Within DFT-r2SCAN, the Zr-Rh-Sn compound Zr2Rh5Sn (No. 55) is found to have a Zr 4d PDOS at E_F (states/eV/Zr atom) of 0.14, a Rh 4d PDOS at E_F (states/eV/Rh atom) of 0.56, a Sn 5s PDOS at E_F (states/eV/Sn atom) of 0.015 and a Sn 5p PDOS at E_F (states/eV/Sn atom) of 0.14.
Ca2Ir7Al12 (P-6) was studied in DFT-r2SCAN, where its Ca 3d PDOS at E_F (states/eV/Ca atom) equals 0.23, its Ir 5d PDOS at E_F (states/eV/Ir atom) equals 0.32 and its Al 3p PDOS at E_F (states/eV/Al atom) equals 0.25.